DFT results

Al2Co3FeMoHf (Pmm2) by DFT (r2SCAN) -> density 8.81 g/cm³, cohesive energy 5.10 eV/atom, states at Fermi level 0.267 per eV per atom
BiK2F8 (C2/m) by DFT (r2SCAN) -> mean Bader charge (K) 0.92 e, mean Bader charge (Bi) 3.03 e, mean Bader charge (F) -0.61 e
L21 VRu2Ge by HSEsol -> calculated band gap 0.00 eV
amorphous As–Sb–Se (15 at.% As, 19 at.% Sb and 66 at.% Se) by r2SCAN+rVV10 (remark: a learned potential made the glass) -> harmonic heat capacity (100 K) 0.214 J/(g K), harmonic heat capacity (150 K) 0.248 J/(g K), harmonic heat capacity (200 K) 0.264 J/(g K), harmonic heat capacity (250 K) 0.272 J/(g K), harmonic heat capacity (300 K) 0.277 J/(g K), harmonic heat capacity (400 K) 0.282 J/(g K)